{"compound": "trigonal NbGaTe₂", "space_group": "#164", "method": "PET-OMAD-S (machine-learned potential)", "unit-cell volume [Å³]": 96.91, "number of atoms in the cell": 4}
{"compound": "In3Al2SbTe6", "space_group": "C2/m", "method": "LDA", "unit-cell volume [Å³]": 671.9, "number of atoms in the cell": 24}
{"compound": "SnSiS4", "space_group": "P3m1", "method": "r2SCAN+D3(BJ)", "unit-cell volume (6 atoms) [Å³]": 123.1, "volume per atom [Å³]": 20.52}
{"compound": "rhombohedral SnCdTe₂", "space_group": "#166", "method": "r²SCAN", "unit-cell volume (hexagonal axes) [Å³]": 362.2, "number of formula units Z": 3}
{"compound": "hexagonal VN", "space_group": "#194", "method": "GFN1-xTB (tight binding)", "unit-cell volume (4 atoms) [Å³]": 30.86}
{"compound": "monoclinic Pb₄Sr₂TeSe₅", "space_group": "#12", "method": "HSE06", "unit-cell volume [Å³]": 741.2, "number of formula units Z": 2}
{"compound": "Sc4P2SbAsO16", "space_group": "Immm", "method": "SevenNet-0 (machine-learned potential)", "unit-cell volume [Å³]": 508.6, "number of atoms in the cell": 48}
{"compound": "Mg3Sc2Ru", "space_group": "P4/mmm", "method": "r2SCAN-L", "unit-cell volume [Å³]": 123.7, "number of formula units Z": 1}
{"compound": "Ba3Sr2Ti5O15", "space_group": "C2/m", "method": "optB88-vdW", "unit-cell volume [Å³]": 627.5, "number of formula units Z": 2, "volume per atom [Å³]": 12.55}
{"compound": "HfZrO4", "space_group": "P21", "method": "PBEsol", "unit-cell volume (12 atoms) [Å³]": 132.7}
{"compound": "RhPb", "space_group": "P6/mmm", "method": "PBEsol", "unit-cell volume [Å³]": 123.4, "number of atoms in the cell": 6}
{"compound": "tetragonal Zn₂Hg₂SeTe₃", "space_group": "#115", "method": "MACE-MPA-0 (machine-learned potential)", "unit-cell volume (8 atoms) [Å³]": 252.4, "volume per atom [Å³]": 31.56}
{"compound": "tetragonal GaZn₂", "space_group": "#139", "method": "r2SCAN+rVV10", "unit-cell volume [Å³]": 94.20, "number of atoms in the cell": 6}
{"compound": "CuPt-ordered InGaP2", "space_group": "R3m", "method": "PBEsol", "unit-cell volume (hexagonal axes) [Å³]": 272.1, "number of atoms in the cell": 12}
{"compound": "orthorhombic SnSi₉", "space_group": "#44", "method": "PET-OMAD-S (machine-learned potential)", "unit-cell volume [Å³]": 424.1, "number of formula units Z": 2}
{"compound": "Y3Au2Zn", "space_group": "P4/mmm", "method": "r2SCAN+SOC", "unit-cell volume (6 atoms) [Å³]": 136.7}
{"compound": "hexagonal ZnSnSeTe", "space_group": "#186", "method": "vdW-DF", "unit-cell volume (8 atoms) [Å³]": 275.9, "volume per atom [Å³]": 34.48}
{"compound": "tetragonal NbAlSr₂O₆", "space_group": "#123", "method": "r2SCAN+rVV10", "unit-cell volume [Å³]": 119.5, "number of atoms in the cell": 10}
{"compound": "Mo4W5Ir3Pt3Al9", "space_group": "P1", "method": "r²SCAN", "unit-cell volume [Å³]": 362.5, "number of formula units Z": 1}
{"compound": "orthorhombic CoNbB₂", "space_group": "#62", "method": "r²SCAN", "unit-cell volume [Å³]": 152.2, "number of atoms in the cell": 16}
{"compound": "trigonal Ca₂SbNbTe₆", "space_group": "#164", "method": "PET-OMat-S (machine-learned potential)", "unit-cell volume (10 atoms) [Å³]": 362.2}
{"compound": "trigonal Cd₂F", "space_group": "#164", "method": "HSE06", "unit-cell volume [Å³]": 55.38, "number of atoms in the cell": 3}
{"compound": "ScNbF6", "space_group": "Fm-3m", "method": "r²SCAN", "unit-cell volume (Z = 4) [Å³]": 549.1}
{"compound": "monoclinic Na₃K₂CsBr₆", "space_group": "#12", "method": "r2SCAN+rVV10", "unit-cell volume [Å³]": 767.0, "number of formula units Z": 2}
{"compound": "orthorhombic LuYCl₃F₃", "space_group": "#42", "method": "r²SCAN", "unit-cell volume (32 atoms) [Å³]": 849.8}
{"compound": "NdYSnS", "space_group": "I41md", "method": "r2SCAN+rVV10", "unit-cell volume [Å³]": 432.6, "number of atoms in the cell": 16}
{"compound": "rhombohedral B₃N₂As", "space_group": "#155", "method": "r2SCAN+rVV10", "unit-cell volume (hexagonal axes) [Å³]": 477.5, "number of atoms in the cell": 36, "volume per atom [Å³]": 13.26}
{"compound": "EuNi5H4", "space_group": "Cmmm", "method": "r²SCAN", "unit-cell volume (20 atoms) [Å³]": 186.4, "volume per atom [Å³]": 9.320}
{"compound": "trigonal InCu₂Ag", "space_group": "#156", "method": "vdW-DF-cx", "unit-cell volume [Å³]": 63.93, "number of atoms in the cell": 4}
{"compound": "trigonal VCr₄Se₈", "space_group": "#164", "method": "SevenNet-l3i5 (machine-learned potential)", "unit-cell volume (Z = 1) [Å³]": 268.0}
{"compound": "chalcopyrite AlAgS₂", "method": "PBEsol", "unit-cell volume (Z = 4) [Å³]": 330.8}
{"compound": "trigonal CdAuLaAs₂", "space_group": "#156", "method": "PBEsol", "unit-cell volume (Z = 1) [Å³]": 117.1}